According to PBEsol on HSE06 bands+SOC, orthorhombic Sc2 Se2 Te1 in No. 71 ((100) biaxial strain, ε = +1.5%) has an orientation-averaged electron mobility at 300 K of 51.41 cm²/(V s), an average electron mobility μ_e parallel to the strain plane at 300 K of 56.75 cm²/(V s), an electron mobility perpendicular to the strained plane at 300 K of 40.73 cm²/(V s), a hole mobility at 300 K averaged over x, y and z of 187.1 cm²/(V s), a hole mobility at 300 K averaged over directions in the strained plane of 128.5 cm²/(V s) and a hole mobility μ_h normal to the plane of strain at 300 K of 304.3 cm²/(V s).

According to hybrid DFT (HSE06), amorphous 67.5SiO2-32.5La2O3 (mol%) (remark: a learned potential made the glass) has a calculated band gap including tail states of 5.817 eV.

At the DFT (r2SCAN) level, the (102) surface of YCuOSe in P4/nmm (ending in CuO over Se) shows a γ_surf of 0.68 J/m².

According to DFT (r2SCAN), cubic Fe3 Mo1 in No. 225 has a nearest-neighbour spacing d(Fe–Fe) of 2.54 Å and a shortest Mo–Fe distance of 2.54 Å.

At the hybrid DFT (HSE06) level, C4H6MnO6 in P212121 shows a calculated smallest direct band-gap energy E_g,dir of 5.34 eV.

According to DFT (r2SCAN), monoclinic Ba1 Hf1 O7 Si2 in No. 5 has an E above hull of 80 meV/atom, a cohesive energy of 6.71 eV atom⁻¹, a ρ_calc of 5.47 g/cm³ and a formation energy E_f calculated with spin–orbit coupling (SOC) of -3.284 eV atom⁻¹.

At the DFT (PBEsol) level, cubic Be1 Te4 Zn3 in No. 215 shows a Voigt–Reuss–Hill shear modulus of 27.36 GPa, a VRH-averaged elastic modulus E of 70.04 GPa, a C11 of 77.70 GPa, a C12 of 40.71 GPa, a C44 of 35.58 GPa and a ν (Hill average) of 0.280.

At the DFT (PBEsol) level, Pd2NiSn in P4/nmm shows a bulk modulus B_0 of 182 GPa.

At the MS0 level, tetragonal F2 O1 Ti1 in No. 123 shows a formation enthalpy of -3.33 eV atom⁻¹.

According to r2SCAN+SOC, holes in tetragonal Cu2 Mo1 S4 in No. 111 (remark: The undoped crystal's own electrons and holes change the coefficient by 10 μV/K or more up to 10¹⁸ per cm³ at 900 K, and the second set's often at heavier doping and lower temperature too. Those values hang on the gap, and on giving electrons and holes the same relaxation time. r2SCAN usually makes a gap too narrow. HSE06 gives these bands a gap of 1.82 eV) has a maximum PF/τ at 300 K of 18 ×10¹⁰ W/(m K² s), a maximum PF/τ at 600 K of 41 ×10¹⁰ W/(m K² s) and a maximum PF/τ at 900 K of 57 ×10¹⁰ W/(m K² s).

According to r2SCAN shifted to the HSE06 gap, tetragonal Ag1 Cu1 Ga2 Se4 in No. 82 has a calculated absorption onset relative to the band gap of 0.12 eV, a direct optical absorption onset E_onset at 10 μm⁻¹ of 2.54 eV, a direct optical absorption coefficient α at λ = 589 nm of 6.1 per μm and a photovoltaic efficiency limit of a 0.5 μm film from direct optical transitions of 30.4 %.

At the PBE0-1/3 level, neutral V_Se (next to 2 Ag and 2 Sn) in monoclinic Ag2 Se3 Sn1 in No. 8 (cell size N_atoms = 36) (remark: doubtful) shows a calculated max. energy gap near E_F of 1.657 eV and a calculated HOMO-LUMO gap of 1.657 eV. As measured, undoped Ag2 Se3 Sn1 (phase not stated) has a band gap of 0.81 eV (293 K, photoelectric gap, photoconductivity).

At the DFT (r2SCAN) level, orthorhombic C2 Rh1 Y1 in No. 38 (uniaxial [010] strain of +2%) shows a lowest ω_opt(Γ) (< 0 if imaginary) of 150.4 cm⁻¹.

According to r2SCAN+U, KV2(P2O7)2 in P-1 has an average QTAIM charge of K of 0.90 e, an average QTAIM charge of V of 2.23 e, an average QTAIM charge of P of 3.89 e and an average QTAIM charge of O of -1.49 e.

At the DFT (r2SCAN) level, tetragonal B2 Ru5 V1 Zr2 in No. 127 shows a Zr 4d contribution to N(E_F) in states per eV per Zr atom of 0.22, a V 3d contribution to N(E_F) in states per eV per V atom of 0.35, a Ru 4d contribution to N(E_F) in states per eV per Ru atom of 0.29 and a B 2p contribution to N(E_F) in states per eV per B atom of 0.11.

According to r2SCAN+rVV10, orthorhombic Fr1 H1 Po1 in No. 38 has a real dielectric function ε_1(633 nm) of 1.0 and an imaginary permittivity ε″ at 633 nm of 0.25.

At the MN12-SX level, rhombohedral Ca1 Ga2 Ge1 O6 in No. 148 shows a calculated direct band gap of 5.425 eV.

At the r2SCAN+SOC level, monoclinic S4 Sn5 Te1 in No. 12 (remark: The undoped crystal's own electrons and holes change the coefficient by 10 μV/K or more up to 10¹⁹ per cm³ at 300 K, up to 10¹⁹ at 600 K and up to 10²⁰ at 900 K, and the second set's often at heavier doping and lower temperature too. Those values hang on the gap, and on giving electrons and holes the same relaxation time. r2SCAN can close a real gap. HSE06 gives these bands no gap) shows a S (undoped, 300 K) of -27 μV/K and a S (undoped, 600 K) of -4 μV/K.

At the DFT (r2SCAN) level, B19 VPt in No. 51 shows a formation enthalpy of -0.66 eV atom⁻¹.

At the rVV10 level, a sheet of GeSe in R-3m (1 layer) (remark: doubtful) shows a direction-averaged hole mass m_h (harmonic mean) of 1.809 mₑ.

At the r2SCAN+rVV10 level, cubic Ca6 Se8 Zr1 in No. 225 shows a 1D u_rms(Ca) at 0 K of 0.052 Å, a 1D u_rms(Zr) at 0 K of 0.041 Å and a 1D u_rms(Se) at 0 K of 0.043 Å.

At the DFT (r2SCAN) level, La2CuAgSi2 in P-6m2 shows a Bader volume averaged over La sites of 22.5 Å³, a Bader volume averaged over Cu sites of 18.3 Å³, a Bader volume averaged over Ag sites of 22.5 Å³ and a Bader volume averaged over Si sites of 25.1 Å³.

At the r2SCAN with HSE06 band edges level, O_P in tetragonal In2 P4 Sn1 Zn1 in No. 121 shows an emission FWHM at 300 K for hole capture in charge state -1 of 0.28 eV.

According to DFT (r2SCAN), lacroixite (NaAl(PO4)F) has an E above hull of 0.0 meV/atom, a cohesive energy of 5.48 eV atom⁻¹ and a ρ_calc of 3.32 g/cm³. When it is measured, the density is 3.29 g/cm³ (lacroixite, monoclinic).

According to DFT (r2SCAN), orthorhombic Ba1 Cr1 Mo1 Te4 in No. 51 has a ρ_calc of 5.56 g/cm³, an energy relative to competing phases of 161 meV/atom and a cohesive energy of 3.61 eV atom⁻¹.

At the DFT (r2SCAN) level, triclinic Mn8 Sc3 W1 in No. 1 shows a Fermi-level density of states g(E_F) in the presence of SOC of 0.77 per eV per atom and a binding energy per atom relative to free atoms (SOC included) of 3.81 eV atom⁻¹.

According to DFT (r2SCAN), monoclinic Au1 Pd4 Rh1 in No. 12 has a Rh 4d contribution to N(E_F) in states per eV per Rh atom of 1.53, a Pd 4d contribution to N(E_F) in states per eV per Pd atom of 0.85 and an Au 5d contribution to N(E_F) in states per eV per Au atom of 0.30.

At the DFT (r2SCAN) level, Pd shows a Bader volume averaged over Pd sites of 15.0 Å³.

According to r2SCAN+U, trigonal Al1 Ir1 Mn1 O6 in No. 163 (for T = 300 K) has a median free path ℓ of the phonons that carry heat of 35 nm, a v_median of heat-carrying phonons of 3.6 km/s and a median heat-carrier lifetime of 10 ps.

At the DD-RSH-CAM+SOC level, tetragonal Ca1 O6 Pb1 Ti2 in No. 99 shows a calculated direct band gap of 5.087 eV.

According to hybrid DFT (HSE06), N_i in a-Ga40O60 (site-to-site average) (remark: this method missed its lab check; a learned potential made the glass) has a vertical trap level above the valence band edge for q = 0 → +1 of 0.18 eV, a vertical CTL (0 → +1) depth from the CBM of 3.57 eV, a vertical trap level above the valence band edge for q = -1 → 0 of 0.84 eV, a vertical CTL (-1 → 0) depth from the CBM of 2.91 eV, a vertical trap level above the valence band edge for q = -3 → -2 of 1.11 eV and a vertical CTL (-3 → -2) depth from the CBM of 2.64 eV.

According to hybrid DFT (HSE06), SD-Li2PO2N has a high-frequency dielectric constant ε_∞ of 2.81, an index of refraction of 1.68, a Δn of 0.115, a sub-bandgap reflectance of 0.064 and an electronic dipole polarizability of 5.12 Å³ per formula unit.